DFT results

[r2SCAN] WNi₃ in Pmmn, no. 59, (011) surface plane, no spin: vacuum work function = 5.0 eV
[r2SCAN] YNi₄B in P6/mmm, no. 191, (10-11) surface plane, Y termination above Ni: vacuum work function = 3.2 eV
[PBEsol] cubic antiperovskite MgNi₃C, (110) surface plane, no spin: vacuum work function = 4.6 eV
[r2SCAN] arsenopyrite-type FeAsTe, (010) surface plane: vacuum work function = 4.8 eV
[r2SCAN] Cr₃Rh in Pm-3n, no. 223, (100) surface plane, Cr₂Rh termination above Cr: vacuum work function = 4.4 eV
[r2SCAN+rVV10] alpha-Pt₂Si, (213) surface plane: vacuum work function = 5.2 eV; vs experiment: Pt2Si (I4/mmm): work function 5.6 eV
[r2SCAN] CuNiS₂ in Cmc2₁, no. 36, (001) surface plane, half a plane of S termination above S and Cu: vacuum work function = 5.8 eV
[r2SCAN] Sc₄Mg₃Hf in P4/mmm, no. 123, (100) surface plane, Mg₃Hf termination above 4 Sc: vacuum work function = 3.5 eV
[r2SCAN] delta-Pd2Al3 in P-3m1, (11-20) surface, 8.4 Å film: vacuum work function = 4.8 eV
[r2SCAN] CuRhSiS₄ in Imma, no. 74, (101) surface plane, Cu termination above 3 S: vacuum work function = 6.2 eV
[r2SCAN] ZrNiSi in Pnma, no. 62, (001) surface plane, Zr termination above Si: vacuum work function = 3.4 eV
[r2SCAN] Sn2Te3 in Pnma, (103) surface: vacuum work function = 5.0 eV
[r2SCAN] RhGa₃ in Cmcm, no. 63, (113) surface plane: vacuum work function = 4.4 eV
[r2SCAN] Ca3Au3In in Pnma, (101) surface, ending in Ca over Ca and Ca: vacuum work function = 2.8 eV
[r2SCAN] delta′-Ti2N in I41/amd, (101) surface: vacuum work function = 2.9 eV
[r2SCAN] W₆Mo in R-3, no. 148, (21-31) surface plane: vacuum work function = 4.8 eV